hybrid DFT (HSE06) gives SrCuP [P6̄m2] a unit cell volume of 62.99 Å³ and a number of atoms in the cell of 3. DFT (r2SCAN) predicts that YZrGe [I4/mmm] has a cell volume of 275.6 Å³, a number of formula units Z of 4 and a volume per atom of 22.97 Å³. DFT (r2SCAN) predicts that BaPdAl [Pbcm] has a volume of the unit cell (12 atoms) of 301.3 Å³. vdW-DF2 predicts that Ni₂SnSb [P6̄m2] has a cell volume V (Z = 1) of 79.71 Å³ and a volume per atom of 19.93 Å³. DFT (r2SCAN) predicts that CaAlB₃O₇ [P3m1] has a unit-cell volume (12 atoms) of 100.8 Å³. DFT (PBE) gives TaHfN₂ [P4/mmm] a unit cell volume (Z = 1) of 44.15 Å³. DFT (r2SCAN) predicts that PbTiO₃ [P4mm] has a unit cell volume of 64.52 Å³ and a number of atoms in the cell of 5. DFT (r2SCAN) gives SrAl₂ThO₆ [R32] a cell volume V (hexagonal axes) of 322.2 Å³, a number of atoms in the cell of 30 and a volume per atom of 10.74 Å³. MACE-MPA-0 (machine-learned potential) gives AuNiO₂ [P6₃/mmc] a cell volume of 95.15 Å³ and a number of atoms in the cell of 8. DFT (r2SCAN) gives NiRhAl₂ [Fm3̄m] a unit cell volume of 201.8 Å³ and a number of formula units Z of 4. DFT (r2SCAN) gives Li2Sc3AsS4 [R-3m] a cell volume V (hexagonal axes) of 561.3 Å³, a number of atoms in the cell of 30 and a volume per atom of 18.71 Å³. DFT (r2SCAN) gives TaWCN [P6̄] a unit cell volume of 136.2 Å³ and a number of formula units Z of 3. hybrid DFT (HSE06) gives ZrHfC₂ [R3m] a cell volume V (hexagonal axes) of 387.0 Å³ and a number of formula units Z of 6. vdW-DF predicts that B1 CaTe has a cell volume (Z = 4) of 273.3 Å³. DFT (r2SCAN) gives Sr2Pt2Ag [C2/c] a unit cell volume (20 atoms) of 480.4 Å³. hybrid DFT (HSE06) gives TlCuAu2S2 [C2/m] a cell volume V of 322.6 Å³, a number of atoms in the cell of 12 and a volume per atom of 26.88 Å³. r2SCAN+SOC predicts that La2CuAl3 [Cm] has a volume of the unit cell of 272.2 Å³, a number of atoms in the cell of 12 and a volume per atom of 22.68 Å³. DFT (PBEsol) gives BaSnN₂ [P4/nmm] a conventional cell volume of 140.5 Å³, a number of formula units Z of 2 and a volume per atom of 17.56 Å³. rVV10 gives perovskite KCuF₃ [I4/mcm] a conventional cell volume of 272.0 Å³, a number of atoms in the cell of 20 and a volume per atom of 13.60 Å³. optPBE-vdW gives Ta₂NiSi₂ [Immm] a cell volume V (Z = 2) of 143.6 Å³. DFT (PBE) gives MnRuO₃ [R3c] a unit cell volume (hexagonal axes, 30 atoms) of 310.1 Å³. PET-OMAD-S (machine-learned potential) gives AgAu2In [P4/mmm] (remark: doubtful: it relaxed to a cell whose proportions differ from the given one's by over 8%) a cell volume (Z = 1) of 71.50 Å³. DFT (PBEsol) gives rutile TiO2 [P42/mnm] a volume of the unit cell of 61.98 Å³, a number of formula units Z of 2 and a volume per atom of 10.33 Å³. MACE-MPA-0 (machine-learned potential) gives KSrNbTaO6 [F-43m] a unit cell volume of 534.7 Å³ and a number of atoms in the cell of 40.